LaYO2 (space group R-3m) was studied in MACE-MPA-0 (machine-learned potential), where its Hill shear modulus equals 45.16 GPa, its E_Hill equals 118.0 GPa, its single-crystal elastic constant C11 equals 151.7 GPa, its single-crystal elastic constant C12 equals 60.72 GPa, its single-crystal elastic constant C13 equals 72.00 GPa and its single-crystal elastic constant C33 equals 223.1 GPa.
InY₆Si₂Te₃ (space group C2/m) was studied in r2SCAN+rVV10, where its reflectance at a wavelength of 450 nm equals 33 %, its reflectance at a wavelength of 550 nm equals 33 %, its reflectance at a wavelength of 633 nm equals 36 % and its reflectance at a wavelength of 650 nm equals 36 %.
Within r2SCAN+rVV10 with HSE06 band edges, Sb on Ga's site in Ga4Sb3As (space group P-43m) (remark: further charges may be stable) is found to have a ZPL energy for electron capture by the +2 charge state of 0.30 eV, a Franck–Condon relaxation energy on electron trapping by the +2 charge state of 0.16 eV, an average phonon energy for electron capture in charge state +2 of 17 meV, a lower bound on the electron–phonon coupling strength (Huang–Rhys S) for electron capture at defect charge +2 of 9.2 and a configuration-coordinate crossing-point barrier for electron capture by the +2 charge state of 0.03 eV.
N-type carriers in ScBiAg₂S₄ (space group P2/m) was studied in HSE06 + spin-orbit coupling, where its (S²σ/τ)_max at room temperature subject to abs(S) ≥ 100 μV/K equals 10 ×10¹⁰ W/(m K² s).
Within r2SCAN, Pd₆VZr (space group P4/mmm) is found to have an interband contribution to ε2 at 0.5 eV of 26, an interband contribution to ε2 at 0.75 eV of 24, an interband contribution to ε2 at 1 eV of 16, an interband contribution to ε2 at 1.25 eV of 17, an interband contribution to ε2 at 1.5 eV of 28 and an interband contribution to ε2 at 2 eV of 40.
Within HSE06, Hf substituting for La (next to 2 As, 1 P and 3 Se) in La8As3PSe4 (space group R-3m) (1 in 16) is found to have a density of electronic states g(E) within roughly 0.4 eV on either side of the Fermi level of 0.351 states/eV per atom.
A Cd antisite on the Mg site in ordered Mg₀.₂Cd₀.₈Te (space group R3m) (growth conditions most conducive to defect formation) was studied in r2SCAN+rVV10 with HSE06 band edges, where its defect formation energy at mid-gap equals 0.00 eV.
Within r2SCAN+U, olivine-type lithium cobalt arsenate is found to have a phonon mean free path at 50% cumulative lattice thermal conductivity at room temperature (BTE, r2SCAN+U) of 13.4 nm and a 4-phonon to total scattering rate ratio τ_4ph⁻¹/τ_tot⁻¹ for heat-carrying modes (phonon BTE, r2SCAN+U, 300 K) of 14.2 %.
Within r2SCAN with HSE06 band edges, a Ge dopant on an As site in arsenic pentoxide (space group P2₁2₁2₁) (4a position with (x, y, z) = (0.12, 0.65, 0.9)) is found to have a number of unpaired spins in charge state +1 of 0.00, a number of unpaired spins in charge state 0 of 1 and a number of unpaired spins in charge state -1 of 0.00.
Zr5Te6 (space group P-3m1) was studied in r2SCAN+rVV10, where its DOS at EF with SOC equals 0.49 per eV per atom.
Within r2SCAN, Rh2ZnGa (space group P4/mmm) is found to have a mean net atomic charge of Rh from Bader analysis of -0.58 e, a mean net atomic charge of Zn from Bader analysis of 0.47 e and a mean net atomic charge of Ga from Bader analysis of 0.69 e.
Within r2SCAN, PtPdLaSi₂ (space group P4/nmm) is found to have a Pt–Si nearest-neighbor distance of 2.46 Å, a Pd–Si nearest-neighbor distance of 2.50 Å and a La–Si nearest-neighbor distance of 3.24 Å.